First-principles data

## cubic niobium stannide
DFT (r2SCAN) results
conventional cell volume (8 atoms): 149.0 Å³
volume per atom: 18.63 Å³

## orthorhombic Al₂ZnNiIr₂Ti₃ (Amm2, no. 38)
vdW-DF-cx results
cell volume V: 260.3 Å³
number of formula units Z: 2

## SrLaCuRuO6 (Pc)
DFT (r2SCAN) results
conventional cell volume: 245.6 Å³
number of atoms in the cell: 20

## Lu3C2 (P-3m1)
r²SCAN+D4 results
conventional cell volume (Z = 1): 91.45 Å³

## tetragonal Zr₂SrBaO₆ (I4̄2m, no. 121)
rigid-ion Morse (force field) results
unit cell volume: 290.4 Å³
number of formula units Z: 2
volume per atom: 14.52 Å³

## NiB2 (P63/mmc)
DFT (r2SCAN) results
conventional cell volume: 47.77 Å³
number of atoms in the cell: 6
volume per atom: 7.961 Å³

## monoclinic AlGaB₂N₄ (Pm, no. 6)
DFT (r2SCAN) results
unit cell volume: 65.85 Å³
number of formula units Z: 1

## tetragonal AlInCdTe₄ (I4̄, no. 82)
HSE06+D3 results
cell volume (14 atoms): 445.6 Å³

## cubic strontium boride (Pm3̄m, no. 221)
DFT (r2SCAN) results
unit cell volume: 73.62 Å³
number of atoms in the cell: 7

## trigonal MgBaSbH (P3m1, no. 156)
r²SCAN+rVV10 results
unit cell volume (Z = 1): 101.2 Å³
volume per atom: 25.30 Å³

## rhombohedral SnPdCaGe (R3m, no. 160)
vdW-DF2 results
cell volume (hexagonal axes, 12 atoms): 312.6 Å³

## tetragonal SnZn₂IrBa (P4/mmm, no. 123)
DFT (r2SCAN) results
unit cell volume: 123.5 Å³
number of atoms in the cell: 5

## monoclinic ZnCdNa₂F₆ (P2₁/c, no. 14)
DFT (r2SCAN) results
volume of the conventional unit cell: 248.0 Å³
number of atoms in the cell: 20

## orthorhombic CdSrBaTe₃ (Pnma, no. 62)
r²SCAN+rVV10 results
cell volume: 861.8 Å³
number of atoms in the cell: 24

## tetragonal BaKSb (P4/nmm, no. 129)
DFT (r2SCAN) results
conventional cell volume (Z = 2): 297.3 Å³

## cubic Laves phase Co₂Y
DFT-PBE results
cell volume V: 370.1 Å³
number of atoms in the cell: 24

## orthorhombic VCa₃N₃ (Cmcm, no. 63)
PET-OMat-S (machine-learned potential) results
unit-cell volume (Z = 4): 450.4 Å³

## monoclinic Ag₂KCs₃SbAs (Pm, no. 6)
hybrid DFT (HSE06) results
unit cell volume: 309.7 Å³
number of formula units Z: 1

## tetragonal CdAuCuGeTe₄ (I4̄, no. 82)
r²SCAN+rVV10 results
volume of the conventional unit cell: 472.7 Å³
number of atoms in the cell: 16
volume per atom: 29.54 Å³

## RuNiAg2 (Fm-3m)
DFT-PBEsol results
unit-cell volume (16 atoms): 232.8 Å³

## monoclinic Hg₃Zn₃La₂Si₂ (C2, no. 5)
DFT-PBEsol results
conventional cell volume: 406.6 Å³
number of atoms in the cell: 20

## Ag2PbBr4 (C2/m)
PET-MAD-S 1.6 (machine-learned potential) results
unit-cell volume: 443.2 Å³
number of formula units Z: 2

## tolovkite (IrSbS) (P2₁3, no. 198)
r²SCAN+rVV10 results
unit cell volume (12 atoms): 221.8 Å³

## orthorhombic WSnBa₂S₆ (Pmn2₁, no. 31)
SevenNet-l3i5 (machine-learned potential) results
remark: doubtful: it relaxed to a cell whose proportions differ from the given one's by over 8%
conventional cell volume (Z = 2): 512.0 Å³